crystal  symmetry  system  method  remark  result
Co3CuAl4  Pmmm  -  PBEsol  -  V/N 12 Å3/atom
L12 Ni3Sn  -  neutral vacant nickel site, nickel chemical potential at its upper limit  r²SCAN  -  unrelaxed defect formation energy 1.09 eV; ΔM_tot 0.0 μ_B
hexagonal C(0001) on cubic Ar(111)  -  -  r²SCAN+rVV10  this method failed a lab check: work of separation  ideal work of separation 0.18 J m-2
TaIr3 intermetallic  R-3m, No. 166  (0001) surface plane, slab thickness = 17.8 Å  HSE06  -  D(E) averaged from about 0.2 eV below to about 0.2 eV above E_F 0.407 states/eV per atom
CaRh3Ga2 intermetallic  P6/mmm, No. 191  -  PBEsol  -  D(E) averaged from about 0.2 eV below to about 0.2 eV above E_F 0.531 states/eV per atom
Ta2VO6 (tantalum vanadium oxide)  P42/mnm, No. 136  niobium-on-tantalum substitution, substituted fraction x = 1/8  r²SCAN  not the ground state  lattice parameter a 4.772 angstrom; lattice parameter c 9.099 angstrom; average of the 6 shortest interatomic distances from the doping site 2.007 angstrom; change in average atomic volume -0.125 %
Co2AlSi (cobalt aluminum silicide)  Fm-3m, No. 225  spins antiparallel between neighbouring (110) planes  HSEsol  -  V/N 10 Å3/atom
BaAg2SnTeS3  P1  -  r²SCAN+rVV10  -  electron effective mass at 6° from [101] 0.22 mₑ; electron effective mass at 5° from [011] 0.31 mₑ; electron effective mass at 5° from [110] 0.46 mₑ
2H-tin disulfide  P-3m1, No. 164  erbium-on-tin substitution  HSE06  further charges may be stable; 4f levels left out  E(+1/-1) - E_VBM 0.39 eV; E_CBM - E(+1/-1) 1.93 eV
Li4Zn(PO4)2  P21/c, No. 14  -  r²SCAN+U  -  magnetization M 0.0 μB per atom
TiN(001)/SnO2(110) stack  -  -  r²SCAN+rVV10  this method failed its lab check  ideal work of separation 1.94 J m-2; work of adhesion W_ad (at most 2γ_metal) 1.94 J m-2; Young contact angle θ_Y 85 degrees
pyrochlore yttrium dititanate  -  -  r²SCAN  -  static k value 218
MgFeGeO4  Imma, No. 74  -  r²SCAN+U  -  C44 90.4 GPa; C55 100 GPa; C66 66.6 GPa
CaHf4N5 (calcium hafnium nitride)  R-3m, No. 166  -  r²SCAN  -  bare intraband plasma frequency ħω_p 5.67 eV; minimum unscreened plasma energy over polarizations 3.15 eV; lowest plasmon energy ħω_pl 2.62 eV; energy width of the transparent range above the plasmon 0.19 eV; LSPR quality factor −ε′/ε″ (λ = 633 nm) 5.8; α_s (opaque sample) 25 %
Li2AgAuI4  I-42m  -  r²SCAN+rVV10  -  average electron effective mass 0.28 mₑ
NaRb2TlF6 (sodium rubidium thallium fluoride)  R-3, No. 148  biaxially strained by -2.25% in the (0001) plane  HSE06+BSE  -  binding energy E_b of the lowest-energy direct exciton 1.992 eV; lowest bright exciton energy 4.052 eV; BSE refractive index at 589 nm 1.605